First-principles data

Crystal & Space group & System & Theory & Calculated energy gap of the paramagnetic state from dynamical mean-field theory [eV] & max. long-lived local moment mz (DMFT, PM phase) [μB] & Maximum DMFT instantaneous local moment √⟨m_z²⟩ [μB] \\
\hline
Li1 O4 P1 V1 & Pnma & double counting: following, bands: r2scan, kelvin: 600 & r2SCAN+DMFT at 600 K, paramagnetic & 4.5 & 3.00 & 3.01 \\